According to r²SCAN+U, V₃O₂F₅ in Immm (at 300 K) has a third-order force as a percentage of the second-order force for classical thermal displacements of 17, a percentage contribution of four-phonon processes to the scattering of heat-carrying phonons of 11 and a percent of lattice heat conduction due to interband phonon tunneling of 3.

According to r²SCAN+rVV10, TiNBr on Bi2Te2Se (remark: unreliable, as it has next to no gap) has an interlayer binding energy of 11.56 meV/Å^2 and a d_interlayer of 3.583 Å.